First-principles data

r²SCAN run on Ti3N (space group R-3c, No. 167) finished: total magnetic moment = 0.00 μB per formula unit
r²SCAN run on La2Pd5GaO2 (space group I4/mmm) finished: net magnetic moment = 0.00 μB per formula unit
r²SCAN run on Al2Ba2Te5 (space group R-3m, No. 166) finished: total magnetic moment per formula unit = 0.00 μB
r²SCAN run on CoNdSb2 (space group P4/nmm, No. 129) (remark: 4f moments left out) finished: magnetic moment = 0.00 μB/formula unit
PBE+U run on Cu2CoO3 (space group P21/m) finished: total magnetic moment = 0.00 μB/formula unit
r2SCAN+rVV10 run on tetragonal perovskite TiPbO3 finished: net magnetic moment = 0.00 μB per formula unit
r²SCAN run on Ir2AlO6 (space group P321, No. 150) (remark: the magnetic order is undecided) finished: magnetic moment = 0.00 μB/formula unit
PBE0 run on CdCl2-type NiCl2 (space group R-3m, No. 166) (remark: other calculations of this phase find no net moment) finished: magnetic moment = 2.00 μB per formula unit
PBEsol run on spinel LiTi2O4 (space group Fd-3m) finished: magnetic moment per formula unit = 0.00 μB
r²SCAN run on BaSiF6 (space group R-3, No. 148) finished: net moment = 0.00 μB/formula unit
r²SCAN run on Al2Pd2Sr (space group I4/mmm, No. 139) finished: total spin moment per formula unit = 0.00 μB
optB88-vdW run on tetragonal Mo2N finished: net magnetic moment per f.u. = 0.00 μ_B